Calculations on Rb2Pm2PaS6 (space group C2/m) with r²SCAN+rVV10 yield a sizes of spin moments without 4f moments (with spin-orbit coupling, Pa) of 0.87 μB and a net spin moment without 4f moments (with spin-orbit coupling) of 0.95 μB per formula unit.